TbOCl (P4/nmm), at 600 K
functional: r2SCAN
cutoff frequency for 50% of the phonon heat transport: 87 cm-1
cutoff frequency for 90% of the phonon heat transport: 442 cm-1

ZnMnF4 (P21/c), at 300 K
functional: r2SCAN+U
cutoff frequency for 50% of the phonon heat transport: 74 cm-1
cutoff frequency for 90% of the phonon heat transport: 197 cm-1

orthorhombic KBaPO4 (Pnma), at 300 K
functional: r2SCAN
cutoff frequency for 50% of the phonon heat transport: 51 cm-1
cutoff frequency for 90% of the phonon heat transport: 181 cm-1

tetragonal ordered Mg0.5Zn0.5S (P-4m2), at 600 K
functional: r2SCAN
cutoff frequency for 50% of the phonon heat transport: 58 cm-1
cutoff frequency for 90% of the phonon heat transport: 139 cm-1

ZnSnTeO6 (P321), at 300 K
functional: r2SCAN
cutoff frequency for 50% of the phonon heat transport: 57 cm-1
cutoff frequency for 90% of the phonon heat transport: 117 cm-1

cubic ordered Rb0.875Na0.125Si (Pa-3), at 300 K
functional: r2SCAN
cutoff frequency for 50% of the phonon heat transport: 18 cm-1
cutoff frequency for 90% of the phonon heat transport: 67 cm-1

hexagonal NaNbS2 (P63/mmc), at 300 K
functional: r2SCAN
cutoff frequency for 50% of the phonon heat transport: 102 cm-1
cutoff frequency for 90% of the phonon heat transport: 168 cm-1

Au2InGaO6 (C2/c), at 300 K
functional: r2SCAN
cutoff frequency for 50% of the phonon heat transport: 61 cm-1
cutoff frequency for 90% of the phonon heat transport: 185 cm-1

ScPS4 (P-1), at 600 K
functional: r2SCAN+rVV10
cutoff frequency for 50% of the phonon heat transport: 43 cm-1
cutoff frequency for 90% of the phonon heat transport: 132 cm-1

SrIrCl6 (C2/c), at 300 K
functional: r2SCAN+rVV10
cutoff frequency for 50% of the phonon heat transport: 28 cm-1
cutoff frequency for 90% of the phonon heat transport: 58 cm-1

orthorhombic Sr2MgBi2 (Cmc21), at 300 K
functional: r2SCAN+rVV10
cutoff frequency for 50% of the phonon heat transport: 28 cm-1
cutoff frequency for 90% of the phonon heat transport: 69 cm-1

Cu2MgF6 (Pnnm), at 300 K
functional: r2SCAN
cutoff frequency for 50% of the phonon heat transport: 61 cm-1
cutoff frequency for 90% of the phonon heat transport: 176 cm-1